Simulation summary

Fe5W3B8 in C2 was studied in GGA-PBEsol, where its unit-cell volume (Z = 2) equals 283.7 Å³.
SrPtPb in P213 was studied in r²SCAN, where its unit-cell volume equals 360.9 Å³, its number of formula units Z equals 4 and its volume per atom equals 30.07 Å³.
Within r²SCAN, bcc Au is found to have a unit-cell volume of 35.26 Å³ and a number of atoms in the cell of 2.
AlGaP2 in Cm was studied in revPBE+D3(BJ), where its unit-cell volume (24 atoms) equals 476.6 Å³ and its volume per atom equals 19.86 Å³.
Within r2SCAN+U, inverse spinel TiFe2O4 in Imma, no. 74 is found to have a unit-cell volume of 313.0 Å³, a number of atoms in the cell of 28 and a volume per atom of 11.18 Å³.
tetragonal WTi4Si3 in I4/mcm, no. 140 was studied in r²SCAN, where its unit-cell volume (32 atoms) equals 483.8 Å³ and its volume per atom equals 15.12 Å³.
Within GGA-PBE, trigonal Ga2In2As3P in P3m1, no. 156 is found to have a unit-cell volume (8 atoms) of 207.3 Å³.
Within r²SCAN, YBiO2Se in I4mm is found to have a unit-cell volume (10 atoms) of 180.0 Å³.
Within PET-OMat-S (machine-learned potential), Ge7S5Se2 in R-3m is found to have a unit-cell volume (hexagonal axes) of 875.2 Å³, a number of formula units Z of 3 and a volume per atom of 20.84 Å³.
Ga12TeS11 in P1 was studied in HSE06+D3, where its unit-cell volume (Z = 3) equals 1555 Å³ and its volume per atom equals 21.60 Å³.
Within SCAN, cubic Ag2LiGe in Fm-3m, no. 225 is found to have a unit-cell volume (16 atoms) of 252.9 Å³.
monoclinic RhGeTe4 in C2/m, no. 12 was studied in r2SCAN+D4, where its unit-cell volume equals 307.4 Å³ and its number of atoms in the cell equals 12.